Within r2SCAN+U, Al₂CoO₄ spinel is found to have a net magnetic moment of 0.00 μB/formula unit.
Pt₂Rh₃Ni [P4/mmm] was studied in DFT-r2SCAN (remark: the magnetic order is undecided), where its net moment equals 1.78 μB/formula unit.
SnCaSe₂ [I4₁/amd] was studied in r2SCAN+rVV10, where its magnetic moment equals 0.00 μB/formula unit.
spinel CoCr2O4 [Fd-3m] was studied in PBE+U, where its magnetic moment per formula unit equals 3.00 μB.
NiPt₂Fe [P4/mmm] was studied in DFT-PBE, where its magnetic moment per formula unit equals 4.22 μB.
RuAgO₃ [Pnma] was studied in DFT-r2SCAN, where its magnetic moment equals 0.00 μB/formula unit.
Within r2SCAN+rVV10, PtRb₂S₂ [Immm] is found to have a magnetic moment of 0.00 μB/formula unit.
Within DFT-r2SCAN, Sc₄BSe₃ [R3̄m] is found to have a net magnetic moment of 0.00 μB per formula unit.
NbS₂Cl₂ [P1̄] was studied in r2SCAN+rVV10, where its total spin moment per formula unit equals 0.00 μB.
ScHg₂CsCl₆ [I4̄m2] was studied in r2SCAN+rVV10, where its magnetic moment equals 0.00 μB/formula unit.
Within r2SCAN+rVV10, EuInI3 [Cmcm] is found to have a net moment per formula unit of 7.0 μB.
Within r2SCAN+U, Mo₁₁Ta₁₂CuO₄₈ [Fmmm] (remark: the magnetic order is undecided) is found to have a total magnetic moment per formula unit of 3.00 μB.